PbCd4SeTe4 (#160) by r²SCAN -> cell volume V (hexagonal axes, Z = 3) 1079 Å³
magnesium aluminate spinel by PBEsol -> volume of the unit cell 532.5 Å³, number of formula units Z 8, volume per atom 9.509 Å³
Al2Mo3O8 (#186) by r²SCAN -> unit cell volume 268.8 Å³, number of formula units Z 2
Sn2GeSi (#115) by MS2 -> unit cell volume 110.9 Å³, number of formula units Z 1, volume per atom 27.72 Å³
rhombohedral bismuth telluride (#166) by r2SCAN+rVV10 -> cell volume V (hexagonal axes, 15 atoms) 525.9 Å³, volume per atom 35.06 Å³
CdSnO2 (P4mm) by PBEsol -> unit cell volume (Z = 1) 67.79 Å³
OsIr3 (#65) by HSE06 -> unit-cell volume 111.4 Å³, number of atoms in the cell 8, volume per atom 13.93 Å³
HgBe4Te5 (#119) by r²SCAN -> unit-cell volume 498.2 Å³, number of formula units Z 2, volume per atom 24.91 Å³